Computed values

GdCuOTe in P4/nmm; DFT (r2SCAN); nearest neighbours (Gd–O) 2.30 Å; nearest neighbours (Cu–Te) 2.65 Å
GaIrRhNb in I4̄m2, No. 119; DFT (r2SCAN); nearest neighbours (Nb–Ir) 2.73 Å; nearest neighbours (Nb–Rh) 2.73 Å; nearest neighbours (Rh–Ga) 2.73 Å
cubic La2O3 in Ia-3; DFT (r2SCAN); nearest neighbours (La–O) 2.42 Å
Al₂Ni₉V in P4/mmm, No. 123; DFT (r2SCAN); nearest neighbours (Ni–Ni) 2.46 Å; nearest neighbours (V–Ni) 2.46 Å; nearest neighbours (Ni–Al) 2.47 Å
GaZrSc₂C in P4/mmm, No. 123; DFT (r2SCAN); nearest neighbours (Sc–C) 2.22 Å; nearest neighbours (Zr–C) 2.26 Å; nearest neighbours (Zr–Ga) 3.14 Å
Y3Mg4Ag in P4/mmm; DFT (r2SCAN); nearest neighbours (Mg–Ag) 2.97 Å; nearest neighbours (Y–Mg) 3.26 Å
Ba2CoN2 in C2/m; DFT (r2SCAN); nearest neighbours (Co–N) 1.81 Å; nearest neighbours (Ba–N) 2.61 Å
InCo₂Sc in Pmma, No. 51; DFT (r2SCAN); nearest neighbours (Co–Co) 2.39 Å; nearest neighbours (Sc–Co) 2.58 Å; nearest neighbours (Co–In) 2.75 Å
SrBa₃As₃ in P2₁3, No. 198; r2SCAN+rVV10; nearest neighbours (Sr–As) 3.21 Å; nearest neighbours (Ba–As) 3.25 Å
PdIr₅Zr₆ in P2/m, No. 10; DFT (r2SCAN); nearest neighbours (Zr–Ir) 2.81 Å; nearest neighbours (Zr–Pd) 2.87 Å
In₂MgBa in R3̄m, No. 166; DFT (r2SCAN); nearest neighbours (Mg–In) 2.96 Å; nearest neighbours (Ba–In) 3.65 Å
IrVGe in P6̄m2, No. 187; DFT (r2SCAN); nearest neighbours (Ir–Ge) 2.44 Å; nearest neighbours (V–V) 2.81 Å
Be₂CuCa₂P₃ in P6₃/mmc, No. 194; DFT (r2SCAN); nearest neighbours (Be–P) 2.22 Å; nearest neighbours (Cu–P) 2.23 Å; nearest neighbours (Ca–P) 2.89 Å
Sr2CuReO6 in C2/m; DFT (r2SCAN); nearest neighbours (Re–O) 1.89 Å; nearest neighbours (Cu–O) 2.13 Å; nearest neighbours (Sr–O) 2.47 Å
LaAg3 in Pmmn; DFT (r2SCAN); nearest neighbours (Ag–Ag) 2.88 Å; nearest neighbours (La–Ag) 3.20 Å
ZnCuPtTa in F4̄3m, No. 216; DFT (r2SCAN); nearest neighbours (Pt–Zn) 2.67 Å; nearest neighbours (Ta–Cu) 2.67 Å; nearest neighbours (Ta–Pt) 2.67 Å
C₆H₁₂CuN₆O₁₀ in P1̄, No. 2; r2SCAN+rVV10; nearest neighbours (N–H) 1.01 Å; nearest neighbours (C–H) 1.09 Å; nearest neighbours (O–N) 1.23 Å; nearest neighbours (C–O) 1.26 Å; nearest neighbours (Cu–O) 1.92 Å
AlAuBa in P4/nmm, No. 129; DFT (r2SCAN); nearest neighbours (Au–Al) 2.63 Å; nearest neighbours (Ba–Au) 3.45 Å
PdCo₂Te₄ in Fd3̄m, No. 227; DFT (r2SCAN); nearest neighbours (Co–Te) 2.55 Å; nearest neighbours (Pd–Te) 2.59 Å
In₈Mg₃ in C2/m, No. 12; DFT (r2SCAN); nearest neighbours (In–In) 3.19 Å; nearest neighbours (Mg–In) 3.21 Å
Ti2NiP in P21/m; DFT (r2SCAN); nearest neighbours (Ni–P) 2.24 Å; nearest neighbours (Ti–Ni) 2.50 Å; nearest neighbours (Ti–P) 2.53 Å
Mg2PtZn in Pmmn; DFT (r2SCAN); nearest neighbours (Mg–Zn) 2.69 Å; nearest neighbours (Mg–Pt) 2.78 Å
C₁₄H₈Cl₃N₃O₅Pb in P1̄, No. 2; r2SCAN+rVV10; nearest neighbours (Pb–O) 2.42 Å
olivine-type MnCaGeO₄; r2SCAN+U; nearest neighbours (Ge–O) 1.74 Å; nearest neighbours (Mn–O) 2.20 Å; nearest neighbours (Ca–O) 2.31 Å